We ran r²SCAN on Sr$_{4}$ZrRu$_{3}$O$_{12}$ (P2$_{1}$/c) and found that its unit cell volume is 502.0 Å³ and its number of atoms in the cell is 40.
When MgTiZn (P4/nmm) is calculated with HSE, the unit cell volume is 106.1 Å³ and the number of formula units Z is 2.